Computed values

When Ir₄RhNb (Cmmm) is calculated with DFT-r2SCAN, the rigidity modulus is 195 GPa, the Young's modulus of elasticity is 489 GPa, the Poisson's ratio σ is 0.25, the density ρ is 18.3 g/cc, the bulk modulus −V(∂P/∂V) is 330 GPa and the universal anisotropy is 0.27.